Calculated properties

Calculations on Mg3Y2LuIr2Au (space group Amm2) with DFT (r2SCAN) yield a conventional cell volume of 373.2 Å³ and a number of atoms in the cell of 18. Calculations on Ti2VNi3 (space group R-3m) with DFT-PBEsol yield a unit cell volume (hexagonal axes, Z = 3) of 227.6 Å³. With MACE-MPA-0+D3(BJ) (machine-learned potential), we obtain for Li4ClI3 (space group P3m1) a volume of the unit cell of 224.9 Å³ and a number of formula units Z of 1. With DFT (r2SCAN), we obtain for RhB3S3 (space group Cm) a unit-cell volume (14 atoms) of 170.2 Å³. With DFT-PBEsol, we obtain for ordered W0.5Mo0.5Ru3 (space group P-6m2) a cell volume (8 atoms) of 111.2 Å³ and a volume per atom of 13.90 Å³. With DFT-PBEsol, we obtain for CuPt-ordered InGaP2 a unit cell volume (hexagonal axes) of 272.1 Å³, a number of formula units Z of 3 and a volume per atom of 22.67 Å³. Calculations on BaAlGeF (space group P4/nmm) with HSE03 yield a volume of the unit cell of 177.8 Å³ and a number of formula units Z of 2. With DFT-PBEsol, we obtain for MgAgS2O6 (space group C2/m) a cell volume (20 atoms) of 264.2 Å³ and a volume per atom of 13.21 Å³. Calculations on NaVWO6 (space group F-43m) with r2SCAN+U yield a unit-cell volume (Z = 4) of 423.7 Å³. With DFT (r2SCAN), we obtain for YNi2Si2 (space group I4/mmm) a unit cell volume of 148.0 Å³, a number of atoms in the cell of 10 and a volume per atom of 14.80 Å³. Calculations on LaLu2Cu (space group P4mm) with optPBE-vdW yield a cell volume V (Z = 1) of 106.9 Å³ and a volume per atom of 26.73 Å³. With r2SCAN+rVV10, we obtain for Cs5AgAs2 (space group R-3m) a unit cell volume (hexagonal axes, Z = 3) of 939.4 Å³. Calculations on MgAuGa (space group P-62m) with DFT-PBEsol yield a unit cell volume of 156.7 Å³, a number of formula units Z of 3 and a volume per atom of 17.41 Å³. With DFT-PBEsol, we obtain for Sc4Ir2Zn (space group R-3m) a unit cell volume (hexagonal axes, 21 atoms) of 389.9 Å³. Calculations on BeV2O6 (space group C2) with hybrid DFT (HSE06) yield a unit cell volume of 271.8 Å³ and a number of formula units Z of 2. With r2SCAN+D3(BJ)-ATM, we obtain for InGa6As4Sb3 (space group Cm) a unit cell volume of 719.7 Å³, a number of formula units Z of 2 and a volume per atom of 25.70 Å³. Calculations on RuPd3Si3Ge (space group Pm) with vdW-DF-cx yield a unit-cell volume of 118.1 Å³ and a number of formula units Z of 1. With rev-vdW-DF2, we obtain for H2PtO2 (space group P-3m1) a unit cell volume of 44.36 Å³ and a number of formula units Z of 1. Calculations on K3InBr4 (space group I4/mmm) with DFT-PBEsol yield a unit-cell volume of 557.7 Å³ and a number of formula units Z of 2. Calculations on Mo2Mn2VCo (space group C2/m) with AM05 yield a cell volume of 147.6 Å³, a number of atoms in the cell of 12 and a volume per atom of 12.30 Å³. With DFT (LDA), we obtain for BeLiAgGeS4 (space group I-4) a unit cell volume of 288.2 Å³ and a number of atoms in the cell of 16. Calculations on BaAg2P2 (space group I4/mmm) with PET-OMAD-S (machine-learned potential) yield a cell volume V (10 atoms) of 204.5 Å³ and a volume per atom of 20.45 Å³. Calculations on V7Te (space group Pm-3) with DFT (r2SCAN) yield a unit cell volume (8 atoms) of 113.0 Å³. Calculations on GeSiO4 (space group I4_1md) with MACE-MPA-0+D3(BJ) (machine-learned potential) yield a unit cell volume of 209.5 Å³ and a number of formula units Z of 4. Calculations on Ba4Mo2TcO12 (space group R-3m) with r2SCAN+U yield a unit cell volume (hexagonal axes, Z = 3) of 881.2 Å³ and a volume per atom of 15.46 Å³. With r2SCAN0, we obtain for zincblende BP a cell volume (8 atoms) of 92.32 Å³. Calculations on TiSnSe4 (space group P-3m1) with rev-vdW-DF2 yield a volume of the unit cell (Z = 1) of 144.2 Å³. Calculations on CdSO4·H2O (space group P2_1/c) with DFT (r2SCAN) yield a volume of the unit cell (Z = 4) of 391.7 Å³. Calculations on TlAu3S2 (space group R-3m) with r2SCAN+rVV10 yield a cell volume V (hexagonal axes) of 493.4 Å³ and a number of atoms in the cell of 18. Calculations on ZrVO4 (space group Pc) with hybrid DFT (HSE06) yield a unit-cell volume of 127.5 Å³, a number of atoms in the cell of 12 and a volume per atom of 10.63 Å³. Calculations on In5AlP4As2 (space group P3m1) with DFT-PBEsol yield a unit cell volume (12 atoms) of 305.1 Å³ and a volume per atom of 25.42 Å³. Calculations on CoICl (space group Cc) with r2SCAN+U+rVV10 yield a unit cell volume of 367.8 Å³, a number of atoms in the cell of 12 and a volume per atom of 30.65 Å³.